{"compound": "orthorhombic Rb₂CuF₄", "space_group": "#64", "method": "r²SCAN+U", "volume magnetization μ_0M [T]": 0.098}
{"compound": "monoclinic Sr₆ZnN", "space_group": "#12", "method": "r²SCAN+rVV10", "volume magnetization μ_0M [T]": 0.040, "spin polarization at E_F [%]": 18}
{"compound": "cubic Sc₂Ir₂O₇", "space_group": "#227", "method": "DFT (r2SCAN)", "volume magnetization μ_0M [T]": 0.19, "spin polarization at E_F [%]": -98}
{"compound": "tetragonal Sr₃Ru₄O₁₂", "space_group": "#139", "method": "DFT (r2SCAN)", "volume magnetization μ_0M [T]": 0.50, "spin polarization at E_F [%]": -86}
{"compound": "tetragonal Ti₄VN₄", "space_group": "#87", "method": "DFT (r2SCAN)", "volume magnetization μ_0M [T]": 0.17, "spin polarization at E_F [%]": -36}
{"compound": "tetragonal Sc₂TiCo₅Si₂", "space_group": "#127", "method": "DFT (r2SCAN)", "volume magnetization μ_0M [T]": 0.26, "spin polarization at E_F [%]": 91}
{"compound": "monoclinic K₂U₂HfSe₆", "space_group": "#12", "method": "r²SCAN+rVV10", "volume magnetization μ_0M [T]": 0.21, "spin polarization at E_F [%]": 100}
{"compound": "cubic TiCrRuGa", "space_group": "#216", "method": "DFT (r2SCAN)", "volume magnetization μ_0M [T]": 0.62, "spin polarization at E_F [%]": -44}
{"compound": "rhombohedral K₇(O₂)₆Cl", "space_group": "#148", "method": "DFT (r2SCAN)", "volume magnetization μ_0M [T]": 0.20}
{"compound": "monoclinic Ca₁₂P₅N₂", "space_group": "#12", "method": "r²SCAN+rVV10", "volume magnetization μ_0M [T]": 0.069, "spin polarization at E_F [%]": 89}
{"compound": "orthorhombic Mn₃Co₄Ge₆", "space_group": "#35", "method": "DFT (r2SCAN)", "volume magnetization μ_0M [T]": 0.70, "spin polarization at E_F [%]": -16}
{"compound": "monoclinic CsCrGeTe₃", "space_group": "#11", "method": "r²SCAN+rVV10", "volume magnetization μ_0M [T]": 0.17}
{"compound": "orthorhombic Sc₂TiCo₃", "space_group": "#65", "method": "DFT (r2SCAN)", "volume magnetization μ_0M [T]": 0.17, "spin polarization at E_F [%]": 55}
{"compound": "Fe6Co", "space_group": "R-3", "method": "DFT (r2SCAN)", "volume magnetization μ_0M [T]": 2.54, "spin polarization at E_F [%]": -61}
{"compound": "monoclinic Cu₅PuBr₁₂", "space_group": "#12", "method": "r²SCAN+U+rVV10", "volume magnetization μ_0M [T]": 0.18, "spin polarization at E_F [%]": 73}
{"compound": "tetragonal Fe₂Ir₆Zn", "space_group": "#136", "method": "DFT (r2SCAN)", "volume magnetization μ_0M [T]": 0.59, "spin polarization at E_F [%]": 11}